{"compound": "monoclinic indium monoselenide", "space_group": "C2/m", "method": "r²SCAN", "one-dimensional √⟨u²⟩ for Se at 0 K [pm]": 4.5, "one-dimensional √⟨u²⟩ for Se at room temperature [pm]": 11.7, "one-dimensional √⟨u²⟩ for In at 0 K [pm]": 4.4, "one-dimensional √⟨u²⟩ for In at room temperature [pm]": 12.6}
{"compound": "CdMg2S3", "space_group": "Fdd2", "method": "r²SCAN", "one-dimensional √⟨u²⟩ for Mg at 0 K [pm]": 6.0, "one-dimensional √⟨u²⟩ for Mg at room temperature [pm]": 11.4, "one-dimensional √⟨u²⟩ for S at 0 K [pm]": 5.4, "one-dimensional √⟨u²⟩ for S at room temperature [pm]": 10.8, "one-dimensional √⟨u²⟩ for Cd at 0 K [pm]": 4.6, "one-dimensional √⟨u²⟩ for Cd at room temperature [pm]": 12.4}
{"compound": "high-temperature barium metasilicate", "method": "r²SCAN", "one-dimensional √⟨u²⟩ for O at 0 K [pm]": 6.4, "one-dimensional √⟨u²⟩ for O at room temperature [pm]": 12.2, "one-dimensional √⟨u²⟩ for Si at 0 K [pm]": 4.4, "one-dimensional √⟨u²⟩ for Si at room temperature [pm]": 8.3, "one-dimensional √⟨u²⟩ for Ba at 0 K [pm]": 4.0, "one-dimensional √⟨u²⟩ for Ba at room temperature [pm]": 10.3}
{"compound": "HfAsO4F", "space_group": "C2/m", "method": "r²SCAN", "one-dimensional √⟨u²⟩ for Hf at 0 K [pm]": 2.8, "one-dimensional √⟨u²⟩ for Hf at room temperature [pm]": 6.0}
{"compound": "TlDyP2Se6", "space_group": "P21", "method": "r²SCAN", "one-dimensional √⟨u²⟩ for Tl at 0 K [pm]": 4.7, "one-dimensional √⟨u²⟩ for Tl at room temperature [pm]": 16.9}
{"compound": "kyawthuite (bismuth antimonate)", "space_group": "C2/c", "method": "r²SCAN", "one-dimensional √⟨u²⟩ for O at 0 K [pm]": 5.6, "one-dimensional √⟨u²⟩ for O at room temperature [pm]": 8.3, "one-dimensional √⟨u²⟩ for Sb at 0 K [pm]": 2.8, "one-dimensional √⟨u²⟩ for Sb at room temperature [pm]": 5.5, "one-dimensional √⟨u²⟩ for Bi at 0 K [pm]": 3.1, "one-dimensional √⟨u²⟩ for Bi at room temperature [pm]": 7.8}